Computed values

Pnma SrZrO3 (101)/Pnma CsPbBr3 (010) was studied in r2SCAN+rVV10, where its ideal work of separation (W_sep) equals 0.963 J m-2, its shortest interatomic distance across the interface equals 2.39 Å and its interface dipole equals -1.27 eV.

the interface between CuAu (101) and Hf-ended aluminium diboride-structured HfB2 (0001) was studied in r2SCAN+rVV10, where its separation work equals 4.08 J m-2, its work of adhesion (limited to the metal's work of cohesion) equals 2.81 J m-2, its contact angle equals 0 degrees and its equilibrium interface separation deq equals 2.25 Å.

Within r2SCAN+rVV10, Fm-3m CaF2(110) on R-3m RbPrSe2(10-14), fit 3 is found to have an ideal work of separation (W_sep) of 0.583 J m-2, a shortest interatomic distance across the interface of 2.35 Å and an interface dipole of -1.03 eV.

P6_3/mmc NbSe2 (0001)/R-3m Bi2Te3 (0001) was studied in r2SCAN+rVV10 (remark: this method failed a lab check: work of separation), where its ideal work of separation (W_sep) equals 0.318 J m-2.

Pnma SrZnO2 (001)/R3m InSe (0001) was studied in r2SCAN+rVV10, where its ideal work of separation (W_sep) equals 0.457 J m-2, its shortest interatomic distance across the interface equals 2.95 Å and its interface dipole equals 0.00917 eV.

Within r2SCAN+rVV10, P-3m1 HfSe2(0001) on I-42d CuInS2(101) is found to have an ideal work of separation (W_sep) of 0.207 J m-2, a shortest interatomic distance across the interface of 2.54 Å and an interface dipole of -0.180 eV.

P63/mmc BaAgP(0001) on F-43m GaAs(111)B was studied in r2SCAN+rVV10, where its ideal work of separation (W_sep) equals 1.41 J m-2, its shortest interatomic distance across the interface equals 2.28 Å and its interface dipole equals -3.06 eV.

Within r2SCAN+rVV10, P6_3/mmc Zn (0001)/P-4m2 CdZnTe2 (100) [zincblende (110)] (remark: this method failed a lab check: work of separation) is found to have an ideal work of separation (W_sep) of 0.499 J m-2.

Within r2SCAN+rVV10, P-6m2 InSe(0001) on R3m MoS2(0001) is found to have an ideal work of separation (W_sep) of 0.24 J m-2, a shortest interatomic distance across the interface of 3.47 Å and an interface dipole of 0.05 eV.

Within r2SCAN+rVV10, Pm-3m RbCaF3 (100)/P-3m1 PtS2 (0001) is found to have an ideal work of separation (W_sep) of 0.30 J m-2, a shortest interatomic distance across the interface of 2.98 Å and an interface dipole of -0.14 eV.

Within r2SCAN+rVV10, R-3m SmSI (0001)/P4_2/mnm TiO2 (101) is found to have an ideal work of separation (W_sep) of 0.21 J m-2, a shortest interatomic distance across the interface of 3.25 Å and an interface dipole of -0.11 eV.

Within r2SCAN+rVV10, I-42d ZnSnAs2 (110)/Fm-3m KI (110) is found to have an ideal work of separation (W_sep) of 0.28 J m-2, a shortest interatomic distance across the interface of 2.96 Å and an interface dipole of 1.33 eV.

Fm-3m ZrC(100) on P63/mmc Hf(10-10) was studied in r2SCAN+rVV10, where its ideal work of separation (W_sep) equals 3.39 J m-2, its shortest interatomic distance across the interface equals 2.23 Å and its interfacial contact potential equals 0.05 eV.

I4_1/amd BaCu2O2 (001)/Fd-3m Ge (100) was studied in r2SCAN+rVV10, where its ideal work of separation (W_sep) equals 1.55 J m-2, its shortest interatomic distance across the interface equals 1.88 Å and its interface dipole equals -2.07 eV.

Within r2SCAN+rVV10, P-3m1 HfTe2(0001) on P63/mcm Hf5Ge3(0001) is found to have an ideal work of separation (W_sep) of 1.50 J m-2, a shortest interatomic distance across the interface of 2.90 Å and an interfacial contact potential of 1.62 eV.

Fm-3m Rb2Te (111)/Fd-3m CoCr2O4 (111) was studied in r2SCAN+rVV10, where its ideal work of separation (W_sep) equals 0.981 J m-2, its shortest interatomic distance across the interface equals 2.59 Å and its interface dipole equals -3.03 eV.

Fm-3m CrN (100)/Fm-3m RbCl (100) was studied in r2SCAN+rVV10, where its ideal work of separation (W_sep) equals 0.39 J m-2, its shortest interatomic distance across the interface equals 2.66 Å and its interface dipole equals 1.01 eV.

P6_3/mmc Hf (10-11)/Cm B4C (010) was studied in r2SCAN+rVV10 (remark: this method failed a lab check: work of separation), where its ideal work of separation (W_sep) equals 5.23 J m-2.

Cc Ga2Se3 (010)/P-3m1 CaMg2Sb2 (0001) was studied in r2SCAN+rVV10, where its ideal work of separation (W_sep) equals 0.77 J m-2, its shortest interatomic distance across the interface equals 2.56 Å and its interface dipole equals 0.91 eV.

R-3m Bi2Te2S (0001)/Immm CsS (101) was studied in r2SCAN+rVV10, where its ideal work of separation (W_sep) equals 0.21 J m-2 and its shortest interatomic distance across the interface equals 3.82 Å.

Fm-3m Au (111)/R-3m RbSmSe2 (10-14), coincidence cell 2 was studied in r2SCAN+rVV10 (remark: this method failed a lab check: work of separation), where its ideal work of separation (W_sep) equals 0.855 J m-2.

Within r2SCAN+rVV10, F-43m AgI (110)/P-4m2 HgCdTe2 (100) [zincblende (110)], coincidence cell 4 is found to have an ideal work of adhesion of 0.25 J m-2, a shortest interatomic distance across the interface of 2.72 Å and an interface dipole of 0.80 eV.

Within r2SCAN+rVV10, Fm-3m MgO (100)/P6_3/mmc LiO (10-10) is found to have an ideal work of separation (W_sep) of 0.924 J m-2, a shortest interatomic distance across the interface of 1.79 Å and an interface dipole of 1.23 eV.

the interface between Sn (100) and scheelite-structured HfGeO4 (001) was studied in r2SCAN+rVV10 (remark: this method failed a lab check: a work of adhesion's change between two substrates), where its separation work equals 0.38 J m-2, its work of adhesion (limited to the metal's work of cohesion) equals 0.38 J m-2 and its contact angle equals 111 degrees.

Within r2SCAN+rVV10, Fm-3m KH (100)/I4/mmm K2MgH4 (001) is found to have an ideal work of separation (W_sep) of 0.414 J m-2, a shortest interatomic distance across the interface of 2.75 Å and an interface dipole of -0.224 eV.

Within r2SCAN+rVV10, Fm-3m ThP(100) on Imm2 Cu2SnTe3(010) is found to have an ideal work of separation (W_sep) of 0.841 J m-2, a shortest interatomic distance across the interface of 2.29 Å and an interfacial contact potential of -1.66 eV.

P21/c NdCuS2(001) on F-43m CdTe(110) was studied in r2SCAN+rVV10, where its ideal work of separation (W_sep) equals 0.556 J m-2, its shortest interatomic distance across the interface equals 2.56 Å and its interface dipole equals 0.236 eV.

Within r2SCAN+rVV10, P-3m1 MgCl2 (0001)/Pm-3m KHgF3 (110) is found to have an ideal work of separation (W_sep) of 0.191 J m-2, a shortest interatomic distance across the interface of 2.90 Å and an interface dipole of -0.236 eV.

Within r2SCAN+rVV10, P4/mmm TaRu (110)/C2/m HgCdO2 (100) (remark: this method failed a lab check: work of separation) is found to have an ideal work of separation (W_sep) of 3.59 J m-2.

Within r2SCAN+rVV10, F-43m LuNiSb (110)/P-4m2 InGaSb2 (100) [zincblende (110)] is found to have an ideal work of separation (W_sep) of 1.89 J m-2, a shortest interatomic distance across the interface of 2.61 Å and an interface dipole of -0.34 eV.

Fm-3m Pt (100)/I4_1/a SrWO4 (001) was studied in r2SCAN+rVV10 (remark: this method failed a lab check: work of separation), where its ideal work of separation (W_sep) equals 0.784 J m-2.

Cmcm NbB (010)/P6_3mc CdS (10-10) was studied in r2SCAN+rVV10 (remark: this method failed a lab check: work of separation), where its ideal work of separation (W_sep) equals 2.05 J m-2.